Compound  Symmetry  Functional  Remark  Total magnetic moment [μB/formula unit]
MnFCl  F-43m  PBE+U  not the ground state  5.00